The (011̄3) facet of Sc₂C (space group P3̄m1, #164) was studied in DFT-r2SCAN, where its vacuum work function equals 3.1 eV. UPb₂K₃Se₆ (space group C2/m, #12) was studied in r2SCAN+rVV10, where its electron effective mass m_n* (density of states) equals 9.0 m_0, its conduction band effective density of states N_c at 300 K equals 6.7e+20 cm⁻³, its CB1–CB2 separation within the CBM spin channel equals 0.00 eV, its valence-band hole effective mass equals 1.1 m_0, its effective hole mass for density of states calculations equals 2.8 m_0 and its valence-band effective DOS at 300 K equals 1.2e+20 cm⁻³. Within DFT-r2SCAN, Gd2TiO5 (space group P21/c) (at 600 K) is found to have a lattice heat conductivity of 1.8 W/m-K, an isotope-pure lattice thermal conductivity (LTC) of 1.8 W/m-K, a phonon thermal conductivity κ_ph in grains of size 100 nm of 1.5 W/m-K, a phonon thermal diffusivity of 0.66 mm²/s, an isochoric heat capacity per unit volume of 2.68 MJ/(m³ K) and a specific-heat-weighted anharmonic phonon linewidth in percent of frequency of 5.8. Within DFT-r2SCAN, the (010) surface of Hf3CN2 (space group Immm) (ending in Hf3CN2 over Hf3CN2) is found to have a vacuum work function of 2.4 eV.